tetragonal Ga1 La4 Mg1 in P4/mmm | PBEsol | wavenumber of the lowest-lying optical phonon at the Brillouin zone centre (negative if imaginary): 31.91 cm⁻¹
Ag4Al in Immm | HSE06 | wavenumber of the lowest-lying optical phonon at the Brillouin zone centre (negative if imaginary): 55.49 cm⁻¹
tetragonal Ge2 Mo1 Ru3 in P4/mmm | HSE12s | wavenumber of the lowest-lying optical phonon at the Brillouin zone centre (negative if imaginary): 93.19 cm⁻¹
FeSi-type PdAl, shear strain of +0.75% between the [110] and [001] directions | MEAM (force field) | wavenumber of the lowest-lying optical phonon at the Brillouin zone centre (negative if imaginary): 92.60 cm⁻¹
tetragonal La2 Ni1 P2 in I4/mmm, +3% (100) biaxial strain | PBEsol | wavenumber of the lowest-lying optical phonon at the Brillouin zone centre (negative if imaginary): 58.20 cm⁻¹
paramontroseite VO₂ in Pnma, +2.4% biaxial strain in (010), no Poisson relaxation | r2SCAN | wavenumber of the lowest-lying optical phonon at the Brillouin zone centre (negative if imaginary): 57.82 cm⁻¹
tetragonal Ga2 Mn1 S4 in I4̄, -1.5% (001) biaxial strain | PBEsol | wavenumber of the lowest-lying optical phonon at the Brillouin zone centre (negative if imaginary): 98.04 cm⁻¹
orthorhombic ordered Si₀.₅Ge₀.₁₂₅Sn₀.₃₇₅ in Cmm2 | r2SCAN | wavenumber of the lowest-lying optical phonon at the Brillouin zone centre (negative if imaginary): 62.20 cm⁻¹